| Formula | Symmetry | Method | Remark | Result |
|---|---|---|---|---|
| FeV11 | Immm | r2SCAN+rVV10 | - | unit cell volume 306.9 Å³; number of formula units Z 2 |
| Hf2Rh3Ti | P4/mmm | PET-OMat-S (machine-learned potential) | - | volume of the unit cell (6 atoms) 99.40 Å³ |
| CoPdF4 | Cmmm | PBE | - | unit cell volume 159.6 Å³; number of atoms in the cell 12 |
| AuMoNb6 | Amm2 | r2SCAN | - | unit cell volume 281.0 Å³; number of atoms in the cell 16; volume per atom 17.56 Å³ |
| SrCoO2F | Pmmm | r2SCAN+U | - | volume of the unit cell (5 atoms) 59.40 Å³; volume per atom 11.88 Å³ |
| beta-AgI | P63mc | r2SCAN+rVV10 | - | unit-cell volume (Z = 2) 138.4 Å³; volume per atom 34.61 Å³ |
| gamma-CuI | - | r2SCAN+rVV10 | - | cell volume V 213.9 Å³; number of formula units Z 4 |
| CaLa6Rh4 | P1 | r2SCAN | - | unit cell volume 311.5 Å³; number of formula units Z 1 |
| Co4Dy11Ge5Sn | Cm | PBE | - | volume of the unit cell 962.6 Å³; number of formula units Z 2; volume per atom 22.92 Å³ |
| Eu2SSe | R-3m | PBE | - | unit cell volume (hexagonal axes, 12 atoms) 318.6 Å³; volume per atom 26.55 Å³ |
| CsCl-type HgLa | Pm-3m | PBEsol | - | cell volume (Z = 1) 55.30 Å³ |
| CrF8Li5 | R-3m | PBE+U | - | unit cell volume (hexagonal axes, 42 atoms) 436.4 Å³; volume per atom 10.39 Å³ |
| Co2Fe3Pt | Cmmm | PET-OMat-S (machine-learned potential) | - | conventional cell volume 146.5 Å³; number of formula units Z 2 |
| ScYO3 | P21/m | r2SCAN+D3(BJ) | - | unit cell volume (10 atoms) 137.1 Å³; volume per atom 13.71 Å³ |
| CrO36Ti17 | Cm | r2SCAN+U | - | unit-cell volume (Z = 2) 1233 Å³; volume per atom 11.42 Å³ |
| B2IrRhY | I-4m2 | r2SCAN | - | cell volume V 138.7 Å³; number of atoms in the cell 10 |
| skutterudite Ir2Sn3Te3 | - | r2SCAN+rVV10 | - | cell volume V (hexagonal axes, Z = 12) 2465 Å³ |
| AsB3GaPSb2 | Pm | r2SCAN | - | volume of the conventional unit cell 139.1 Å³; number of atoms in the cell 8 |
| Ge2SSe | Pmmn | PBEsol | - | unit cell volume 161.0 Å³; number of atoms in the cell 8; volume per atom 20.13 Å³ |
| Cl6Cs2SbTl | C2/m | r2SCAN+rVV10 | - | volume of the unit cell 690.8 Å³; number of atoms in the cell 20 |
| H4N4TcV | Pbcm | r2SCAN+rVV10 | - | unit cell volume 303.2 Å³; number of atoms in the cell 40; volume per atom 7.580 Å³ |
| GaO4V | Cmmm | PBE | - | volume of the unit cell 122.5 Å³; number of atoms in the cell 12 |
| HgI2 | Pna21 | r2SCAN+D4 | - | volume of the conventional unit cell 498.1 Å³; number of formula units Z 4 |
| CoFeNi6 | P4/mmm | MEAM (force field) | - | conventional cell volume 88.91 Å³; number of atoms in the cell 8 |
| CdNa2SnTe4 | I-4 | MACE-MPA-0 (machine-learned potential) | - | unit cell volume (16 atoms) 629.7 Å³ |
| hexagonal Si2W | - | r2SCAN | - | volume of the conventional unit cell 120.1 Å³; number of formula units Z 3 |
| Fe2Ir3Pt3Rh | Cm | MACE-MPA-0 (machine-learned potential) | not the ground state | conventional cell volume 258.7 Å³; number of atoms in the cell 18; volume per atom 14.37 Å³ |
| PaRb2S6Y2 | C2/m | r2SCAN+rVV10 | - | volume of the conventional unit cell (22 atoms) 652.1 Å³ |
| Br5RbSnTl2 | Cmcm | r2SCAN+rVV10 | - | cell volume V (Z = 4) 1270 Å³ |
| GeO7SiY2 | Cm | PBEsol | - | unit cell volume 296.5 Å³; number of formula units Z 2 |
| CuI2Na | P4/mmm | PBE | - | unit cell volume 113.9 Å³; number of atoms in the cell 4 |
| O24Te7W | R-3 | r2SCAN | - | volume of the unit cell (hexagonal axes) 1118 Å³; number of atoms in the cell 96 |